Simulation summary

crystal	space group	theory	volume of the unit cell (6 atoms) [Å³]
GaAl2	I4/mmm, No. 139	PET-OMat-S (machine-learned potential)	102.2